Calculated properties

[DFT-PBEsol] hexagonal B2Ti: thermal pressure coefficient at 300 K (PBEsol) = 3.70 MPa/K
[DFT-PBEsol] CaN4Ti3 (space group R-3m): thermal pressure coefficient at 300 K (PBEsol) = 6.07 MPa/K
[DFT-PBEsol] YSc (space group Fd-3m): thermal pressure coefficient at 300 K (PBEsol) = 1.55 MPa/K, absolute value of the thermal pressure coefficient at 300 K (PBEsol) = 1.55 MPa/K
[DFT-PBEsol] AlAuZr (space group F-43m): thermal pressure coefficient at 300 K (PBEsol) = 2.87 MPa/K, absolute value of the thermal pressure coefficient at 300 K (PBEsol) = 2.87 MPa/K
[DFT-PBEsol] GaGe3Si6 (space group I-4m2): thermal pressure coefficient at 300 K (PBEsol) = 0.74 MPa/K
[DFT-PBEsol] Na2TmTl5 (space group P4/mmm): thermal pressure coefficient at 300 K (PBEsol) = 2.72 MPa/K, (∂T/∂P)_S at 300 K from PBEsol = 18.1 K/GPa